* K$_3$Pd$_3$As$_2$ (R$\bar{3}$m): r2SCAN+rVV10 conventional cell volume (hexagonal axes) 578.6 Å³, number of atoms in the cell 24
* Mg$_2$Zn$_3$S$_5$ (R3m): DFT-PBEsol volume of the conventional unit cell (hexagonal axes) 614.8 Å³, number of formula units Z 3
* Co$_2$AlSi$_3$ (Pn$\bar{3}$m): PET-OMAD-S (machine-learned potential) unit cell volume 154.8 Å³, number of atoms in the cell 12
* NO$_3$Cl (P2$_1$2$_1$2$_1$): r2SCAN+D4 conventional cell volume (Z = 4) 316.2 Å³
* CsRbAl2Te4 (C2/c): r2SCAN+rVV10 unit-cell volume (64 atoms) 2445 Å³, volume per atom 38.20 Å³
* Mo2Pt4NiSi5 (Pm): DFT-PBEsol cell volume V (12 atoms) 173.1 Å³
* ZrTa$_2$O$_7$ (C2/c): HSEsol unit cell volume 480.8 Å³, number of formula units Z 4
* NiCuZn2 (P4/mmm): DFT-r2SCAN unit cell volume 47.96 Å³, number of atoms in the cell 4
* Be$_3$(AsO$_4$)$_2$·2H$_2$O (C2/c): DFT-r2SCAN cell volume V (Z = 4) 750.1 Å³
* Ti$_3$Nb$_2$N$_5$ (R$\bar{3}$m): DFT-r2SCAN cell volume (hexagonal axes) 300.4 Å³, number of atoms in the cell 30, volume per atom 10.01 Å³
* InGaN$_2$ (R3m): PET-MAD-S 1.6 (machine-learned potential) cell volume V (hexagonal axes) 161.5 Å³, number of formula units Z 3
* Mo$_2$GaC MAX phase: DFT-PBEsol unit cell volume (8 atoms) 104.3 Å³, volume per atom 13.04 Å³
* Hf$_6$Si$_2$BC (C2/m): DFT-r2SCAN unit-cell volume (20 atoms) 334.8 Å³
* EuSi(PO$_4$)$_2$ (C2/m): DFT-HSE06 unit cell volume (24 atoms) 284.4 Å³
* Ti$_5$In$_4$Al (P4/mmm): DFT-PBEsol unit cell volume 178.9 Å³, number of atoms in the cell 10
* Pt$_6$Mn$_5$Ru (C2/m): DFT-PBEsol (remark: not the ground state) cell volume V (24 atoms) 338.8 Å³
* Ti$_2$VMo$_2$ (R$\bar{3}$m): DFT-PBEsol cell volume (hexagonal axes, Z = 3) 224.5 Å³
* Rb$_2$PdCl$_2$FBr (Amm2): DFT-r2SCAN cell volume (14 atoms) 418.4 Å³
* V4C2AsSe (P-6m2): MACE-MPA-0 (machine-learned potential) unit cell volume 94.67 Å³, number of formula units Z 1
* Cd$_2$Hg$_2$S$_3$Se (Cm): SevenNet-l3i5 (machine-learned potential) unit cell volume 441.3 Å³, number of formula units Z 2
* CaRu$_4$Sn$_6$ (I$\bar{4}$2m): DFT-PBEsol conventional cell volume 459.3 Å³, number of atoms in the cell 22
* CaZnCN (P4/nmm): SCAN unit cell volume (8 atoms) 98.55 Å³, volume per atom 12.32 Å³
* GeSi$_5$ (Pmma): DFT-r2SCAN volume of the unit cell 247.5 Å³, number of atoms in the cell 12, volume per atom 20.62 Å³
* BiMnO3 (C2/c): r2SCAN+rVV10 unit-cell volume (Z = 8) 480.4 Å³